First-principles data

| Crystal | Space group | Theory | Result |
|---|---|---|---|
| Na2CoMn2S6 | C2/m | r²SCAN | mean atoms-in-molecules (AIM) basin volume for Na 9.4 Å^3; mean atoms-in-molecules (AIM) basin volume for Co 9.1 Å^3; mean atoms-in-molecules (AIM) basin volume for Mn 9.5 Å^3; mean atoms-in-molecules (AIM) basin volume for S 26.2 Å^3 |
| Ca2Au7Ga2 | #12 | r²SCAN | mean atoms-in-molecules (AIM) basin volume for Ca 13.9 Å^3; mean atoms-in-molecules (AIM) basin volume for Au 23.8 Å^3; mean atoms-in-molecules (AIM) basin volume for Ga 16.1 Å^3 |
| Ca3Cu8Ag | #160 | r²SCAN | mean atoms-in-molecules (AIM) basin volume for Ca 13.0 Å^3; mean atoms-in-molecules (AIM) basin volume for Cu 16.5 Å^3; mean atoms-in-molecules (AIM) basin volume for Ag 20.7 Å^3 |
| BaReN3 | #15 | r²SCAN | mean atoms-in-molecules (AIM) basin volume for Ba 25.2 Å^3; mean atoms-in-molecules (AIM) basin volume for Re 13.8 Å^3; mean atoms-in-molecules (AIM) basin volume for N 18.4 Å^3 |
| C16H10CdN6S2 | #2 | r2SCAN+rVV10 | mean atoms-in-molecules (AIM) basin volume for Cd 15.8 Å^3; mean atoms-in-molecules (AIM) basin volume for C 9.9 Å^3; mean atoms-in-molecules (AIM) basin volume for N 15.5 Å^3; mean atoms-in-molecules (AIM) basin volume for H 5.5 Å^3; mean atoms-in-molecules (AIM) basin volume for S 31.0 Å^3 |
| WPt12Cu3 | #123 | r²SCAN | mean atoms-in-molecules (AIM) basin volume for W 12.2 Å^3; mean atoms-in-molecules (AIM) basin volume for Pt 16.0 Å^3; mean atoms-in-molecules (AIM) basin volume for Cu 10.1 Å^3 |
| NiIrCu14 | #38 | r²SCAN | mean atoms-in-molecules (AIM) basin volume for Ni 11.1 Å^3; mean atoms-in-molecules (AIM) basin volume for Ir 17.0 Å^3; mean atoms-in-molecules (AIM) basin volume for Cu 11.3 Å^3 |
| TiNi4Zn | #216 | r²SCAN | mean atoms-in-molecules (AIM) basin volume for Ti 9.9 Å^3; mean atoms-in-molecules (AIM) basin volume for Ni 12.2 Å^3; mean atoms-in-molecules (AIM) basin volume for Zn 12.5 Å^3 |
| L21 ErAg2In | - | r²SCAN | mean atoms-in-molecules (AIM) basin volume for Er 15.9 Å^3; mean atoms-in-molecules (AIM) basin volume for Ag 22.0 Å^3; mean atoms-in-molecules (AIM) basin volume for In 21.9 Å^3 |
| Ba2YBiO6 | C2/m | r²SCAN | mean atoms-in-molecules (AIM) basin volume for Ba 23.5 Å^3; mean atoms-in-molecules (AIM) basin volume for Y 11.9 Å^3; mean atoms-in-molecules (AIM) basin volume for Bi 12.1 Å^3; mean atoms-in-molecules (AIM) basin volume for O 14.6 Å^3 |
| VMnGa5 | #65 | r²SCAN | mean atoms-in-molecules (AIM) basin volume for V 11.2 Å^3; mean atoms-in-molecules (AIM) basin volume for Mn 12.2 Å^3; mean atoms-in-molecules (AIM) basin volume for Ga 16.3 Å^3 |
| Ba3Zn2Si4 | C2/m | r²SCAN | mean atoms-in-molecules (AIM) basin volume for Ba 28.2 Å^3; mean atoms-in-molecules (AIM) basin volume for Zn 20.6 Å^3; mean atoms-in-molecules (AIM) basin volume for Si 27.5 Å^3 |
| ScCoNi2Ga4 | #166 | r²SCAN | mean atoms-in-molecules (AIM) basin volume for Sc 12.1 Å^3; mean atoms-in-molecules (AIM) basin volume for Co 11.8 Å^3; mean atoms-in-molecules (AIM) basin volume for Ni 14.1 Å^3; mean atoms-in-molecules (AIM) basin volume for Ga 15.3 Å^3 |
| CaFe2Cl8 | #15 | r2SCAN+U+rVV10 | mean atoms-in-molecules (AIM) basin volume for Ca 13.4 Å^3; mean atoms-in-molecules (AIM) basin volume for Fe 11.2 Å^3; mean atoms-in-molecules (AIM) basin volume for Cl 33.0 Å^3 |
| Zr4Pt2O | I4/mmm | r²SCAN | mean atoms-in-molecules (AIM) basin volume for Zr 14.3 Å^3; mean atoms-in-molecules (AIM) basin volume for Pt 31.2 Å^3; mean atoms-in-molecules (AIM) basin volume for O 10.4 Å^3 |
| CuNi5Te8 | #216 | r²SCAN | mean atoms-in-molecules (AIM) basin volume for Cu 16.6 Å^3; mean atoms-in-molecules (AIM) basin volume for Ni 13.2 Å^3; mean atoms-in-molecules (AIM) basin volume for Te 28.3 Å^3 |
| PrH2I | #166 | r2SCAN+rVV10 | mean atoms-in-molecules (AIM) basin volume for Pr 19.2 Å^3; mean atoms-in-molecules (AIM) basin volume for H 9.1 Å^3; mean atoms-in-molecules (AIM) basin volume for I 42.3 Å^3 |
| TlAuBr3 | #36 | r2SCAN+rVV10 | mean atoms-in-molecules (AIM) basin volume for Tl 32.9 Å^3; mean atoms-in-molecules (AIM) basin volume for Au 23.7 Å^3; mean atoms-in-molecules (AIM) basin volume for Br 33.3 Å^3 |
| Rb2KAgCl4 | #63 | r2SCAN+rVV10 | mean atoms-in-molecules (AIM) basin volume for Rb 27.2 Å^3; mean atoms-in-molecules (AIM) basin volume for K 23.5 Å^3; mean atoms-in-molecules (AIM) basin volume for Ag 23.8 Å^3; mean atoms-in-molecules (AIM) basin volume for Cl 36.9 Å^3 |
| Sc2Hf2O7 | #12 | r²SCAN | mean atoms-in-molecules (AIM) basin volume for Sc 9.2 Å^3; mean atoms-in-molecules (AIM) basin volume for Hf 11.4 Å^3; mean atoms-in-molecules (AIM) basin volume for O 16.9 Å^3 |
| Cs3La2AcS6 | #12 | r2SCAN+rVV10 | mean atoms-in-molecules (AIM) basin volume for Cs 38.2 Å^3; mean atoms-in-molecules (AIM) basin volume for La 21.8 Å^3; mean atoms-in-molecules (AIM) basin volume for Ac 25.2 Å^3; mean atoms-in-molecules (AIM) basin volume for S 35.5 Å^3 |
| Y3PdAg2In3 | #189 | r²SCAN | mean atoms-in-molecules (AIM) basin volume for Y 16.7 Å^3; mean atoms-in-molecules (AIM) basin volume for Pd 23.0 Å^3; mean atoms-in-molecules (AIM) basin volume for Ag 27.8 Å^3; mean atoms-in-molecules (AIM) basin volume for In 25.2 Å^3 |
| Ca3Pd4Si2 | #12 | r²SCAN | mean atoms-in-molecules (AIM) basin volume for Ca 14.1 Å^3; mean atoms-in-molecules (AIM) basin volume for Pd 26.5 Å^3; mean atoms-in-molecules (AIM) basin volume for Si 18.5 Å^3 |
| Sc4Cu3Au2 | #12 | r²SCAN | mean atoms-in-molecules (AIM) basin volume for Sc 11.4 Å^3; mean atoms-in-molecules (AIM) basin volume for Cu 18.7 Å^3; mean atoms-in-molecules (AIM) basin volume for Au 27.9 Å^3 |